Computed values

tetragonal lithium hexafluoroarsenate(V) (No. 84)
functional: r2SCAN+rVV10
unit cell volume: 193.6 Å³
number of formula units Z: 2

tetragonal Zr11ScN16 (No. 81)
functional: DFT (r2SCAN)
unit cell volume: 309.7 Å³
number of formula units Z: 1

Ag2GeS3 (Cmc21)
functional: PET-MAD-S 1.6 (machine-learned potential)
unit cell volume (24 atoms): 536.4 Å³

trigonal La2CaTe3 (No. 164)
functional: DFT (r2SCAN)
unit cell volume (6 atoms): 202.2 Å³

GeSiO4 (I41md)
functional: DFT (PBE)
unit cell volume: 213.4 Å³
number of atoms in the cell: 24

cubic Ni3MgB (No. 221)
functional: r2SCAN+rVV10
unit cell volume: 55.55 Å³
number of formula units Z: 1
volume per atom: 11.11 Å³

Li3ZnGa6 (R-3m)
functional: DFT (r2SCAN)
unit cell volume (hexagonal axes): 1040 Å³
number of atoms in the cell: 60

orthorhombic GaRbGeAs4 (No. 62)
functional: r2SCAN+rVV10
unit cell volume: 715.7 Å³
number of formula units Z: 4

tetragonal BiLiK2Cl6 (No. 123)
functional: PET-OMat-S (machine-learned potential)
unit cell volume: 316.5 Å³
number of formula units Z: 1

tetragonal Sn2TeSe (No. 123)
functional: DFT (r2SCAN)
unit cell volume (4 atoms): 119.2 Å³
volume per atom: 29.79 Å³

cubic AlPd2V (No. 225)
functional: hybrid DFT (HSE06)
remark: not the ground state
unit cell volume: 236.9 Å³
number of formula units Z: 4

cubic trizirconium tetranitride (No. 220)
functional: SevenNet-l3i5 (machine-learned potential)
unit cell volume: 460.4 Å³
number of formula units Z: 4

Mn2Fe2N (P4/mmm)
functional: DFT (r2SCAN)
unit cell volume (Z = 1): 58.65 Å³
volume per atom: 11.73 Å³

trigonal RhCo2Mn2Sb (No. 164)
functional: DFT (r2SCAN)
unit cell volume: 81.30 Å³
number of atoms in the cell: 6
volume per atom: 13.55 Å³

trigonal Pb3SSeTe (No. 156)
functional: PET-MAD-S 1.6 (machine-learned potential)
unit cell volume: 182.3 Å³
number of formula units Z: 1

rhombohedral Zn5S4Se (No. 160)
functional: Stillinger-Weber (force field)
unit cell volume (hexagonal axes): 613.0 Å³
number of formula units Z: 3
volume per atom: 20.43 Å³

rhombohedral Cu4Ir2FeDy2 (No. 166)
functional: DFT (PBE)
unit cell volume (hexagonal axes, 54 atoms): 882.4 Å³

orthorhombic In2ScAlN4 (No. 65)
functional: DFT (PBEsol)
unit cell volume: 179.9 Å³
number of formula units Z: 2

orthorhombic AgNi2Sc6 (No. 71)
functional: DFT (r2SCAN)
unit cell volume (36 atoms): 715.0 Å³

HfZr2PdNiCuAl3 (Pm)
functional: hybrid DFT (HSE06)
unit cell volume (Z = 1): 149.2 Å³

rock-salt YbSe (Fm-3m)
functional: vdW-DF-cx
unit cell volume (Z = 4): 190.5 Å³

tetragonal TcNbSrKO6 (No. 129)
functional: DFT (r2SCAN)
unit cell volume: 252.0 Å³
number of atoms in the cell: 20

trigonal Hg4SSeTe2 (No. 156)
functional: DFT-LDA
unit cell volume: 237.5 Å³
number of formula units Z: 1

rhombohedral GaScO2 (No. 166)
functional: DFT (r2SCAN)
unit cell volume (hexagonal axes, Z = 3): 156.8 Å³